{"formula": "ScNiSb", "sg": "F-43m, #216", "case": "at the lattice parameters of LuNiSb", "xc": "HSE06 hybrid DFT", "net magnetic moment μ [μB/atom]": 0.00}
{"formula": "gallium antimonate (GaSbO4)", "sg": "Pmn2_1, #31", "xc": "HSE06 hybrid DFT", "net magnetic moment μ [μB/atom]": 0.00}
{"formula": "SrRe2P2", "sg": "I4/mmm, #139", "xc": "r2SCAN meta-GGA", "net magnetic moment μ [μB/atom]": 0.00}
{"formula": "CdCNi3", "sg": "Pm-3m, #221", "case": "at the lattice parameters of MgCNi3", "xc": "DFT (PBEsol)", "net magnetic moment μ [μB/atom]": 0.00}
{"formula": "CaMgTl2", "sg": "Fm-3m, #225", "xc": "DFT (PBEsol)", "net magnetic moment μ [μB/atom]": 0.00}
{"formula": "Cs3Fe2Cl9", "sg": "P-3m1, #164", "xc": "r²SCAN+rVV10", "net magnetic moment μ [μB/atom]": 0.00}
{"formula": "BaCd2P2", "sg": "Pnnm, #58", "xc": "DFT (PBE)", "net magnetic moment μ [μB/atom]": 0.00}
{"formula": "CaYNiH5", "sg": "Ama2, #40", "xc": "r2SCAN meta-GGA", "net magnetic moment μ [μB/atom]": 0.00}
{"formula": "SrPt3Al2", "sg": "P6/mmm, #191", "xc": "r2SCAN meta-GGA", "net magnetic moment μ [μB/atom]": 0.00}
{"formula": "AcNbO4", "sg": "I4_1/a, #88", "xc": "PBE0", "net magnetic moment μ [μB/atom]": 0.00}
{"formula": "K3Sc5O9", "sg": "P-3m1, #164", "xc": "DFT (PBE)", "net magnetic moment μ [μB/atom]": 0.00}
{"formula": "magnesium polonide (MgPo)", "sg": "F-43m, #216", "xc": "r²SCAN+rVV10", "net magnetic moment μ [μB/atom]": 0.00}
{"formula": "SrRhSnF", "sg": "P4/nmm, #129", "xc": "r2SCAN meta-GGA", "net magnetic moment μ [μB/atom]": 0.00}
{"formula": "BaSrCu4As4", "sg": "P4mm, #99", "xc": "r2SCAN meta-GGA", "net magnetic moment μ [μB/atom]": 0.00}
{"formula": "Cs2VO3F", "sg": "Cm, #8", "xc": "r²SCAN+rVV10", "net magnetic moment μ [μB/atom]": 0.00}
{"formula": "MgCrNb2O6", "sg": "R3", "xc": "r2SCAN meta-GGA", "net magnetic moment μ [μB/atom]": 0.00}